[HSE06] 2H-WS2 in P63/mmc, interstitial Co (remark: further charges may be stable): avg. phonon energy (h⁺ capture at q = 0) = 42 meV, FWHM at 300 K of the luminescence from hole capture by a centre of charge 0 = 0.33 eV